Task: estimate the hybrid DFT (HSE06) result for a Bi3InS6(130) slab (space group Cmc21, orthorhombic) (terminated by S over BiS, from the bulk band edges).
Answer: valence band maximum below the vacuum level 6.11 eV

Task: estimate the DFT (r2SCAN) result for Ca8Pd2Au3 (space group Cmmm, orthorhombic).
Answer: reflectivity (450 nm) 55 %, reflectivity (550 nm) 65 %, reflectivity (633 nm) 73 % and reflectivity (650 nm) 73 %

Q: What does DFT (r2SCAN) give for HfTi5 (space group P-62m)?
A: The unscreened Drude plasma energy is 3.33 eV, the position of the lowest plasmon resonance is 9.41 eV, the −ε_1/ε_2 at 633 nm is 0.00, the solar energy absorption of an opaque layer is 40 %, the light transmittance τ_v of a 10 nm layer is 16 % and the width of the hyperbolic region is 0.00 eV.

Q: What does r²SCAN+rVV10 give for LiTl2PS4 (space group Fddd, orthorhombic)?
A: The n(Tl 6s) per atom summed over filled states is 1.9, the mean energy of the filled thallium 6s states measured from the valence band edge is -4.12 eV, the n(Tl 6p) per atom summed over filled states is 0.8, the n(P 3p) per atom summed over filled states is 2.8, the n(S 3p) per atom summed over filled states is 4.6 and the mean energy of the filled sulfur 3p states measured from the valence band edge is -2.09 eV.